compound  space group  method  unit cell volume (18 atoms) [Å³]
MoNb2Ge2Si4  Cm, No. 8  GGA-PBEsol  267.2